Simulation summary

Compound; Symmetry; Method; Calculated Eg^dir [eV]
Cs2TeI2Cl4; P-1; r2SCAN+rVV10; 2.34
SrAc2HfO6; P2_1/c; DFT (r2SCAN); 5.00